Calculated properties

Compound	Space group	Theory	Result
VSnSSe3	Pm	PBE+D3(BJ)	unit cell volume 131.3 Å³; number of atoms in the cell 6
ZnTe	F-43m	PET-OMAD-S (machine-learned potential)	unit cell volume (Z = 4) 224.1 Å³; volume per atom 28.01 Å³
Ni5ZnB2	Immm	DFT (r2SCAN)	volume of the conventional unit cell (16 atoms) 159.2 Å³
Ba4CuPdO6	C2/m	DFT (PBEsol)	volume of the conventional unit cell (Z = 2) 401.9 Å³
L12 UAl3	-	DFT (PBE)	unit cell volume 78.04 Å³; number of formula units Z 1
PbGe2Si5	R3m	DFT (r2SCAN)	unit cell volume (hexagonal axes, 24 atoms) 548.9 Å³; volume per atom 22.87 Å³
Ag2SrSnS4	I222	DFT (r2SCAN)	unit cell volume 384.6 Å³; number of formula units Z 2
In2PAs	P3m1	optB88-vdW	conventional cell volume 113.7 Å³; number of atoms in the cell 4